* monoclinic Rb2Zn3(SeO3)4 (space group P2_1/c): r2SCAN+D3 cell volume 1431 Å³, number of formula units Z 4
* VSi2 (space group I4/mmm): MACE-MPA-0 (machine-learned potential) unit cell volume (Z = 2) 76.05 Å³, volume per atom 12.68 Å³